First-principles data

When Y3InN [Pm-3m] is calculated with r2SCAN+rVV10, the formation enthalpy is -1.22 eV per atom.

When beta-diplatinum silicide is calculated with r2SCAN meta-GGA, the formation enthalpy is -0.65 eV per atom. In experiments on Pt2Si (I4/mmm), the formation enthalpy is -213 kJ/mol (298 K).